{"formula": "BiMg2HfO6", "sg": "R3", "xc": "r²SCAN", "stiffness coefficient c11 [GPa]": 266, "stiffness coefficient c12 [GPa]": 110, "stiffness coefficient c13 [GPa]": 81.0, "stiffness coefficient c33 [GPa]": 202, "stiffness coefficient c44 [GPa]": 79.4, "stiffness coefficient c14 [GPa]": 2.6}
{"formula": "Ga2TeSe2", "sg": "Cc", "xc": "r2SCAN+rVV10", "stiffness coefficient c11 [GPa]": 48.6, "stiffness coefficient c12 [GPa]": 26.6, "stiffness coefficient c13 [GPa]": 9.0, "stiffness coefficient c22 [GPa]": 77.2, "stiffness coefficient c23 [GPa]": 14.0, "stiffness coefficient c33 [GPa]": 93.2}
{"formula": "YCo3O6", "sg": "C2/m", "xc": "r2SCAN+U", "stiffness coefficient c44 [GPa]": 74.3, "stiffness coefficient c55 [GPa]": 77.3, "stiffness coefficient c66 [GPa]": 130, "stiffness coefficient c15 [GPa]": -27.9, "stiffness coefficient c25 [GPa]": 33.1, "stiffness coefficient c35 [GPa]": 2.6}
{"formula": "AlZr4Se8", "sg": "F-43m", "xc": "r²SCAN", "stiffness coefficient c11 [GPa]": 95.6, "stiffness coefficient c12 [GPa]": 43.8, "stiffness coefficient c44 [GPa]": 28.3}
{"formula": "BaAg2GeSe4", "sg": "I222", "xc": "r2SCAN+rVV10", "stiffness coefficient c44 [GPa]": 13.9, "stiffness coefficient c55 [GPa]": 16.0, "stiffness coefficient c66 [GPa]": 23.2}
{"formula": "NbFe2B4", "sg": "Immm", "xc": "r²SCAN", "stiffness coefficient c44 [GPa]": 190, "stiffness coefficient c55 [GPa]": 200, "stiffness coefficient c66 [GPa]": 226}
{"formula": "Pd3Cu2Au4", "sg": "C2/m", "xc": "r²SCAN", "stiffness coefficient c46 [GPa]": 0.5}
{"formula": "C12H28N6NiO6", "sg": "P-1", "xc": "r2SCAN+rVV10", "stiffness coefficient c11 [GPa]": 36.0, "stiffness coefficient c12 [GPa]": 7.6, "stiffness coefficient c13 [GPa]": 10.3, "stiffness coefficient c22 [GPa]": 26.0, "stiffness coefficient c23 [GPa]": 14.2, "stiffness coefficient c33 [GPa]": 30.1}
{"formula": "Sr2Ca2Mg", "sg": "I4/mmm", "xc": "r²SCAN", "stiffness coefficient c11 [GPa]": 26.9, "stiffness coefficient c12 [GPa]": 8.7, "stiffness coefficient c13 [GPa]": 16.2, "stiffness coefficient c33 [GPa]": 17.4, "stiffness coefficient c44 [GPa]": 16.3, "stiffness coefficient c66 [GPa]": 11.9}
{"formula": "CoFeS4", "sg": "P21/c", "xc": "r²SCAN", "stiffness coefficient c46 [GPa]": -2.1}
{"formula": "La4O3N2", "sg": "C2/m", "xc": "r²SCAN", "stiffness coefficient c46 [GPa]": 9.2}
{"formula": "Y4GeTeS2", "sg": "P2/m", "xc": "r²SCAN", "stiffness coefficient c46 [GPa]": 20.6}
{"formula": "CaLa2Sn", "sg": "P4/mmm", "xc": "r²SCAN", "stiffness coefficient c11 [GPa]": 66.9, "stiffness coefficient c12 [GPa]": 12.9, "stiffness coefficient c13 [GPa]": 32.0, "stiffness coefficient c33 [GPa]": 64.1, "stiffness coefficient c44 [GPa]": 35.6, "stiffness coefficient c66 [GPa]": 14.2}
{"formula": "Na5Nd4Ge4O16F", "sg": "I-4", "xc": "r²SCAN", "stiffness coefficient c11 [GPa]": 139, "stiffness coefficient c12 [GPa]": 73.9, "stiffness coefficient c13 [GPa]": 62.8, "stiffness coefficient c33 [GPa]": 156, "stiffness coefficient c44 [GPa]": 43.0, "stiffness coefficient c66 [GPa]": 35.8}
{"formula": "BaGe3Se4", "sg": "Pm", "xc": "r2SCAN+rVV10", "stiffness coefficient c44 [GPa]": 26.3, "stiffness coefficient c55 [GPa]": 16.6, "stiffness coefficient c66 [GPa]": 31.7, "stiffness coefficient c15 [GPa]": -3.0, "stiffness coefficient c25 [GPa]": 2.9, "stiffness coefficient c35 [GPa]": 1.2}
{"formula": "In3Ga2Bi2", "sg": "C2/m", "xc": "r2SCAN+rVV10", "stiffness coefficient c46 [GPa]": -3.8}
{"formula": "BiFeO4", "sg": "Cmmm", "xc": "r2SCAN+U", "stiffness coefficient c11 [GPa]": 403, "stiffness coefficient c12 [GPa]": 17.7, "stiffness coefficient c13 [GPa]": 110, "stiffness coefficient c22 [GPa]": 302, "stiffness coefficient c23 [GPa]": 154, "stiffness coefficient c33 [GPa]": 355}
{"formula": "Sc2C", "sg": "Cmcm", "xc": "r²SCAN", "remark": "elastically unstable", "stiffness coefficient c44 [GPa]": 77.6, "stiffness coefficient c55 [GPa]": 56.3, "stiffness coefficient c66 [GPa]": -38.4}
{"formula": "Fe7Ni2", "sg": "P-3m1", "xc": "r²SCAN", "stiffness coefficient c11 [GPa]": 329, "stiffness coefficient c12 [GPa]": 139, "stiffness coefficient c13 [GPa]": 100, "stiffness coefficient c33 [GPa]": 340, "stiffness coefficient c44 [GPa]": 78.0, "stiffness coefficient c14 [GPa]": -28.1}
{"formula": "PdIr5S8", "sg": "F-43m", "xc": "r²SCAN", "stiffness coefficient c11 [GPa]": 185, "stiffness coefficient c12 [GPa]": 134, "stiffness coefficient c44 [GPa]": 36.4}
{"formula": "Mo2OF8", "sg": "C2/m", "xc": "r2SCAN+U+rVV10", "remark": "elastically unstable", "stiffness coefficient c46 [GPa]": 5.7}
{"formula": "C4H2KN3O", "sg": "P21/c", "xc": "r2SCAN+rVV10", "stiffness coefficient c46 [GPa]": 0.2}
{"formula": "Ni3Ir3Ga2", "sg": "Pmmm", "xc": "r²SCAN", "stiffness coefficient c11 [GPa]": 428, "stiffness coefficient c12 [GPa]": 99.7, "stiffness coefficient c13 [GPa]": 218, "stiffness coefficient c22 [GPa]": 394, "stiffness coefficient c23 [GPa]": 205, "stiffness coefficient c33 [GPa]": 304}
{"formula": "quadruple perovskite PrCu3Mn4O12", "sg": "Im-3", "xc": "r2SCAN+U", "stiffness coefficient c11 [GPa]": 347, "stiffness coefficient c12 [GPa]": 147, "stiffness coefficient c44 [GPa]": 113}